- intermetallic ScZrRu2 in Fm-3m: a learned potential, at 300 K with vibrations, on a structure that the potential relaxed and DFT didn't volume at 300 K with vibrations by a learned potential 16.67 Å³ per atom